DFT results

compound; symmetry; theory; result
Au2Ge2Te5; P-3m1; PET-OMAD-S (machine-learned potential); "volume of the unit cell 222.7 Å³; number of formula units Z 1"
Mg2CuIn; P4/mmm; r2SCAN; volume of the unit cell (4 atoms) 75.24 Å³
wurtzite tin carbide; -; SevenNet-l3i5 (machine-learned potential); "volume of the unit cell 64.98 Å³; number of atoms in the cell 4"
(VO)2P2O7; Pbcn; r2SCAN+U; "volume of the unit cell (Z = 4) 595.4 Å³; volume per atom 11.45 Å³"
CsCu3S2; C2/m; r2SCAN; "volume of the unit cell 470.9 Å³; number of formula units Z 4"
MgHg3Sn2Se8; C2; PBE; "volume of the unit cell 835.2 Å³; number of atoms in the cell 28"
CdSnO2; P4mm; PBE+D3(BJ); volume of the unit cell (4 atoms) 68.12 Å³
SrNiCuSi; P-6m2; PBEsol; volume of the unit cell (8 atoms) 148.0 Å³